Simulation summary

Q: What does DFT (r2SCAN) give for InAu3Ni in #107?
A: The volume of the conventional unit cell is 169.1 Å³, the number of atoms in the cell is 10 and the volume per atom is 16.91 Å³.

Task: estimate the DFT-PBEsol result for AlZrNi2 in #225.
Answer: volume of the conventional unit cell (Z = 4) 222.1 Å³

Q: What does DFT-PBEsol give for vacancy-ordered double perovskite Cs2PbCl6 in Fm-3m?
A: The volume of the conventional unit cell is 1132 Å³, the number of atoms in the cell is 36 and the volume per atom is 31.44 Å³.

Q: What does r2SCAN+SOC give for Cd3Be3Se4Te2 in P3m1?
A: The volume of the conventional unit cell (Z = 1) is 296.1 Å³.